DFT results

orthorhombic scandium titanium oxide (Sc2TiO5) (Cmcm) | r2SCAN | elastic constant (C11): 295 GPa | elastic constant (C12): 140 GPa | elastic constant (C13): 116 GPa | elastic constant (C22): 293 GPa | elastic constant (C23): 90.1 GPa | elastic constant (C33): 304 GPa